Calculated properties

When tetragonal Cl$_3$OW (P4$_2$nm) is calculated with r2SCAN+rVV10, the calculated least direct gap is 0.68 eV.
When orthorhombic KS$_3$Ta (Cmc2$_1$) is calculated with HSE06, the calculated least direct gap is 1.79 eV and the density is 3.63 g/cm³.
We ran HSE06 on Rb2HgPdF6 (Fm-3m) and found that its calculated least direct gap is 2.75 eV and its density is 5.58 g/cm³.
When rhombohedral InLiSe$_2$ (R$\bar{3}$m) is calculated with r2SCANh, the calculated least direct gap is 2.06 eV, the density is 5.39 g/cm³ and the energy above competing phases is 72 meV/atom. Measurements on InLiSe2 (Pna21) find a band gap of 2.86 eV. Measurements on InLiSe2 (orthorhombic, Pna21) find a density of 4.47 g/cm³.